Simulation summary

1. tetragonal LiZnSiPN₄ in I-4, element: N: a learned potential, harmonic, at constant volume, on a structure that the potential relaxed and DFT didn't constant-volume heat capacity CV at 298 K (MLIP, harmonic approximation) 116.8 J/(mol K)
2. orthorhombic lutetium beryllium fluoride (LuBeF₅) in Pnma: a learned potential, harmonic, at constant volume, on a structure that the potential relaxed and DFT didn't constant-volume heat capacity CV at 298 K (MLIP, harmonic approximation) 134.4 J/(mol K)
3. tetragonal lead zirconium fluoride (PbZrF₈) in P-4, temperature: 300: PET-MAD, anharmonic (SCPH), at 300 K, on a structure that the potential relaxed and DFT didn't equilibrium volume at 300 K (SCPH, MLIP) 11.47 Å³/atom, vibrational entropy at 300 K from SCPH with a machine-learning potential 225 J/(mol K)
4. cubic gadolinium iridium hydride (GdIrH₆) in F-43m, element: H: harmonic phonons (r2SCAN, with PBEsol's Born charges) ratio of the frequencies just above and just below the lowest phonon gap in r2SCAN (1 for a gapless spectrum) 1.05, zero-point energy EZP from r2SCAN phonons 168.0 meV per atom, phonon entropy at 298 K calculated with r2SCAN 104.8 J/(mol K), r2SCAN harmonic phonon heat capacity at 298 K 86.4 J/(mol K), centroid of the H-projected phonon DOS calculated with r2SCAN 1164 cm⁻¹, average force constant of the H atoms from the r2SCAN meta-GGA 101 N/m
5. rhombohedral lithium tantalum hydride (LiTaH₄) in R-3m, element: H: PET-MAD, harmonic, at constant volume, on a structure that the potential relaxed and DFT didn't constant-volume heat capacity CV at 298 K (MLIP, harmonic approximation) 61.2 J/(mol K)
6. δ′-LiAl₃: PBEsol softest optical mode frequency at q = 0 (negative if unstable) 214.6 cm⁻¹, mean linear thermal expansivity at 300 K 18.15 ×10⁻⁶ K⁻¹, Grüneisen coefficient at a temperature of 300 K 1.576, constant-pressure heat capacity (Cp) at 300 K 91.92 J/(mol K), S_298.15 97.68 J/(mol K)
7. tetragonal indium gallium nitride (In₃GaN₄) in P-4m2: PBEsol softest optical mode frequency at q = 0 (negative if unstable) 91.13 cm⁻¹, mean linear thermal expansivity at 300 K 4.035 ×10⁻⁶ K⁻¹, Grüneisen coefficient at a temperature of 300 K 0.793, constant-pressure heat capacity (Cp) at 300 K 154.48 J/(mol K), S_298.15 171.36 J/(mol K)
8. tetragonal Ag₂AuIn₅Bi intermetallic in I-4m2: PBEsol, quasi-harmonic to first order, at constant pressure, with the electrons' part, if any molar heat capacity Cp at 300 K using the PBEsol functional 230.4 J/(mol K)